DFT-r2SCAN gives a (100)-oriented surface of LiCaGaN₂ in P2₁/c (LiGa-terminated, with N beneath) a theoretical E_gap at the surface of 2.00 eV.
DFT-r2SCAN predicts that a (10-10)-oriented surface of 6H-carborundum (SiC-terminated, with SiC beneath) has a theoretical E_gap at the surface of 0.12 eV.
r2SCAN+rVV10 predicts that a (001)-oriented surface of Ga₄SnSb₂Se in I-42m (terminated by a half-occupied layer of Sb, with 2 Ga beneath) has a theoretical E_gap at the surface of 0.35 eV.
r2SCAN+U predicts that a (010)-oriented surface of Ca₂CoIrO₆ in P2₁/c (O-terminated, with O, pattern: 1 of 2 that end so beneath) has a theoretical E_gap at the surface of 0.34 eV.
DFT-r2SCAN predicts that the (1-10) surface of MoSb2O6 in P-1 (ending in O over MoSb2, O and 2 O) has a theoretical E_gap at the surface of 1.75 eV.
r2SCAN+U predicts that a (110)-oriented surface of LiCrSi₂O₆ in P2₁/c (terminated by 2 O, with 2 Cr beneath) has a theoretical E_gap at the surface of 2.48 eV.
DFT-r2SCAN gives a (001)-oriented surface of trirutile CrTa₂O₆ in P4₂/mnm (terminated by a half-occupied layer of CrO₂, with TaO₂ beneath) a theoretical E_gap at the surface of 0.00 eV.
DFT-r2SCAN gives the (110) surface of YMoN3 in C2/c (ending in half a plane of N over Y) a theoretical E_gap at the surface of 1.86 eV.